First-principles data

Cu2CdSiS4 (space group I-42m), (103) surface, ending in Cu over S, from the bulk band edges by r2SCAN → surface electron affinity 3.9 eV
orthorhombic HfO2 (hafnium oxide) (space group Pmn2_1), (010) slab, d_slab = 10.2 Å by LDA → surface electron affinity 4.3 eV [experiment: HfO2 (phase not stated): surface electron affinity 2.5 eV]
orthorhombic ruthenium sesquisilicide, (110) slab, terminated by Si over Si and 2 Ru, from the bulk band edges by HSE06 → surface electron affinity 3.9 eV
rock salt cesium fluoride, (210) slab, terminated by CsF over CsF, from the bulk band edges by r2SCAN → surface electron affinity -0.4 eV